Simulation summary

Crystal & Space group & System & Functional & Result \\
\hline
(101)-oriented tetragonal ThSiSe surface & I4/mmm & outermost layer a half-occupied layer of Si, subsurface Se & r2SCAN meta-GGA & surface energy 1.13 J/m² \\
LaCo3O6 & C2/m & at 600 K & r²SCAN+U & median speed (heat carriers along the best direction) 3.4 km/s; median lifetime (heat carriers along the best direction) 3.1 ps \\